Computed values

We ran DFT-r2SCAN on Pt6CdSn (space group P4/mmm) and found that its density of states at the Fermi energy is 0.75 per eV per atom.
We ran r2SCAN+SOC on Na2Ba(SeO3)2 (space group P-1) and found that its valence-band spin splitting Δv is 0.00 meV, its valence-band spin-splitting constant is 0.00 eV Å, its spin splitting of the conduction band is 0.00 meV and its conduction-band spin-splitting constant α is 0.00 eV Å.
When La3CoAl3Sn2 (space group P-62m) is calculated with DFT-r2SCAN, the average Bader charge of La is 1.32 e, the average Bader charge of Co is -1.30 e, the average Bader charge of Al is 0.13 e and the average Bader charge of Sn is -1.52 e.
We ran DFT-r2SCAN on Sr2AlO3F (space group P4/nmm) (temp. 300 K) and found that its third-order force as a percentage of the second-order force for classical thermal displacements is 14, its 4ph percentage of the scattering rate of heat-carrying modes is 9 and its percentage contribution of tunneling to thermal conductivity is 6.
When YIrSn (space group Pnma) is calculated with DFT-r2SCAN, the dip position in the reflection spectrum is 600 nm and the reflectance at the local minimum of the reflection spectrum is 40 %.
When B4NP2As (space group Pm) is calculated with DFT-PBEsol, the density is 3.837 g/cc, the nearest-neighbor distance averaged over all atoms is 1.788 Å, the a-axis length is 5.091 Å, the cell length b is 3.079 Å, the unit-cell parameter c is 5.360 Å and the conventional unit cell angle β is 90.17 deg.
When ZrNbO4 (space group C2/m) is calculated with r2SCAN+SOC, the r2SCAN band gap with spin-orbit coupling is 0.30 eV.
When Nb14VGa (space group P4/mmm) is calculated with DFT-r2SCAN, the relative change in magnetic moment per unit volumetric strain, (dM/M)/(dV/V) is 5.73 and the bulk modulus of elasticity is 165 GPa.
We ran r2SCAN0 on Zn2HfO4 (space group C2/m) and found that its magnetic moment per atom is 0.00 μB per atom.
We ran GW (G0W0 from HSE06) on B4AsP3 (space group P-43m) and found that its lowest photon energy hν with α ≥ 10 μm⁻¹ is 4.475 eV, its reflectance (589 nm) is 24.41 %, its n at 589 nm is 2.953, its imaginary part of the refractive index at 589 nm is 0.000, its n at 193 nm is 4.737 and its imaginary part of the refractive index at 193 nm is 1.549.
When SnWO4 (tin(II) tungstate) (space group Pnna) is calculated with DFT-r2SCAN, the CBM effective mass is 2.00 m_e.
We ran DFT-r2SCAN on La6Cu2Al (space group Immm) and found that its density of states at the Fermi energy is 1.22 per eV per atom.